Computed values

| formula | symmetry | method | result |
|---|---|---|---|
| Ag₅RbSe₃ | P4/nbm | DFT (r2SCAN) | energy above hull 7 meV/atom; cohesive energy 2.91 eV/atom; states at Fermi level 0.06 per eV per atom; unenhanced Sommerfeld coefficient 1.17 mJ/(mol K²); density 6.94 g/cm³ |
| CaCeCu2Ge2 | P-3m1 | DFT (r2SCAN) | energy above hull 0.0 meV/atom; cohesive energy 4.22 eV/atom; states at Fermi level 0.35 per eV per atom; unenhanced Sommerfeld coefficient 4.92 mJ/(mol K²); density 6.21 g/cm³ |
| Cs2TlBi2 | C2/c | r2SCAN+rVV10 | energy above hull 51 meV/atom; cohesive energy 2.20 eV/atom; states at Fermi level 0.22 per eV per atom; unenhanced Sommerfeld coefficient 2.55 mJ/(mol K²); density 6.59 g/cm³; formation energy with spin-orbit coupling -0.441 eV/atom |
| GaSnSr₂ | Amm2 | DFT (r2SCAN) | energy above hull 32 meV/atom; cohesive energy 3.10 eV/atom; states at Fermi level 0.33 per eV per atom; unenhanced Sommerfeld coefficient 3.08 mJ/(mol K²); density 4.57 g/cm³; formation energy with spin-orbit coupling -0.678 eV/atom |
| B₂₄Gd₃Pu | P4/mmm | DFT (r2SCAN) | energy above hull 1 meV/atom; cohesive energy 6.35 eV/atom; states at Fermi level 0.17 per eV per atom; unenhanced Sommerfeld coefficient 11.5 mJ/(mol K²); density 5.86 g/cm³; formation energy with spin-orbit coupling -0.489 eV/atom |
| K₄PaPu₃Te₈ | R3̄m | r2SCAN+rVV10 | energy above hull 0.0 meV/atom; cohesive energy 4.01 eV/atom; states at Fermi level 0.71 per eV per atom; unenhanced Sommerfeld coefficient 26.6 mJ/(mol K²); density 6.05 g/cm³; formation energy with spin-orbit coupling -1.374 eV/atom |
| Cd₃O₄Yb | Cmmm | DFT (r2SCAN) | energy above hull 83 meV/atom; cohesive energy 3.86 eV/atom; states at Fermi level 0.60 per eV per atom; unenhanced Sommerfeld coefficient 11.20 mJ/(mol K²); density 8.84 g/cm³; formation energy with spin-orbit coupling -1.789 eV/atom |
| IrRh₂Sr | R3̄m | DFT (r2SCAN) | energy above hull 89 meV/atom; cohesive energy 5.11 eV/atom; states at Fermi level 1.06 per eV per atom; unenhanced Sommerfeld coefficient 10.00 mJ/(mol K²); density 10.88 g/cm³; formation energy with spin-orbit coupling -0.168 eV/atom |